r²SCAN run on cubic Na6O(SeO4)2 (Fm-3m, No. 225) finished: magnetic moment per formula unit = 0.00 μB
r²SCAN run on trigonal Re3B4 (P-3m1, No. 164) finished: magnetic moment per formula unit = 0.00 μB
r²SCAN run on Pt8In2Si (P4/mmm) finished: magnetic moment per formula unit = 0.00 μB
r2SCAN+rVV10 run on ScInHfS5 (I41md) finished: magnetic moment per formula unit = 0.00 μB